Calculated properties

Task: estimate the r2SCAN+U result for monoclinic Ta2VO6 [C2/m] (600 K).
Answer: lattice thermal conductivity κ_L of an individual 100 nm crystallite along the a axis 2.0 W/(m K), phonon thermal conductivity in the b direction inside one 100 nm grain 3.2 W/(m K) and lattice contribution to the thermal conductivity along c within one grain of size 100 nm 1.7 W/(m K)

Q: What does r2SCAN+U give for Cs3Fe2F9 [P63/mmc] (at 300 K)?
A: The lattice thermal conductivity κ_L of an individual 100 nm crystallite along the a axis is 0.74 W/(m K), the phonon thermal conductivity in the b direction inside one 100 nm grain is 0.74 W/(m K) and the lattice contribution to the thermal conductivity along c within one grain of size 100 nm is 0.93 W/(m K).

Task: estimate the r²SCAN result for tetragonal CuGa3P2Se2 [P-4m2] (600 K).
Answer: lattice thermal conductivity κ_L of an individual 100 nm crystallite along the a axis 3.2 W/(m K), phonon thermal conductivity in the b direction inside one 100 nm grain 3.2 W/(m K) and lattice contribution to the thermal conductivity along c within one grain of size 100 nm 1.5 W/(m K)

Q: What does r²SCAN give for stillwellite-type BaBPO5 (600 K)?
A: The lattice thermal conductivity κ_L of an individual 100 nm crystallite along the a axis is 0.91 W/(m K), the phonon thermal conductivity in the b direction inside one 100 nm grain is 0.91 W/(m K) and the lattice contribution to the thermal conductivity along c within one grain of size 100 nm is 2.9 W/(m K).

Task: estimate the r2SCAN+rVV10 result for CsBeCl3 [C2/m] (at 300 K).
Answer: lattice thermal conductivity κ_L of an individual 100 nm crystallite along the a axis 0.50 W/(m K), phonon thermal conductivity in the b direction inside one 100 nm grain 0.59 W/(m K) and lattice contribution to the thermal conductivity along c within one grain of size 100 nm 0.42 W/(m K)

Q: What does r²SCAN give for LiGa(SeO3)2 [I-42d] (at 600 K)?
A: The lattice thermal conductivity κ_L of an individual 100 nm crystallite along the a axis is 1.4 W/(m K), the phonon thermal conductivity in the b direction inside one 100 nm grain is 1.4 W/(m K) and the lattice contribution to the thermal conductivity along c within one grain of size 100 nm is 1.9 W/(m K).

Task: estimate the r²SCAN result for Zn2GaO2N [Cmc21] (at 600 K).
Answer: lattice thermal conductivity κ_L of an individual 100 nm crystallite along the a axis 7.5 W/(m K), phonon thermal conductivity in the b direction inside one 100 nm grain 8.4 W/(m K) and lattice contribution to the thermal conductivity along c within one grain of size 100 nm 9.7 W/(m K)

Q: What does r²SCAN give for tetragonal CaRuO4 [I4_1/amd] (300 K)?
A: The lattice thermal conductivity κ_L of an individual 100 nm crystallite along the a axis is 2.0 W/(m K), the phonon thermal conductivity in the b direction inside one 100 nm grain is 2.0 W/(m K) and the lattice contribution to the thermal conductivity along c within one grain of size 100 nm is 2.9 W/(m K).

Q: What does r²SCAN give for tetragonal Li2PtF6 [P4_2/mnm] (300 K)?
A: The lattice thermal conductivity κ_L of an individual 100 nm crystallite along the a axis is 2.7 W/(m K), the phonon thermal conductivity in the b direction inside one 100 nm grain is 2.7 W/(m K) and the lattice contribution to the thermal conductivity along c within one grain of size 100 nm is 2.3 W/(m K).

Task: estimate the r²SCAN result for tetragonal RbZn4P3 [P4/mmm] (300 K).
Answer: lattice thermal conductivity κ_L of an individual 100 nm crystallite along the a axis 2.1 W/(m K), phonon thermal conductivity in the b direction inside one 100 nm grain 2.1 W/(m K) and lattice contribution to the thermal conductivity along c within one grain of size 100 nm 0.65 W/(m K)

Q: What does r2SCAN+rVV10 give for BaSrMgSbAs [Cmc21] (at 600 K)?
A: The lattice thermal conductivity κ_L of an individual 100 nm crystallite along the a axis is 1.1 W/(m K), the phonon thermal conductivity in the b direction inside one 100 nm grain is 0.56 W/(m K) and the lattice contribution to the thermal conductivity along c within one grain of size 100 nm is 0.92 W/(m K).

Task: estimate the r2SCAN+U result for double perovskite Ca2FeOsO6 (600 K).
Answer: lattice thermal conductivity κ_L of an individual 100 nm crystallite along the a axis 2.5 W/(m K), phonon thermal conductivity in the b direction inside one 100 nm grain 2.5 W/(m K) and lattice contribution to the thermal conductivity along c within one grain of size 100 nm 2.6 W/(m K)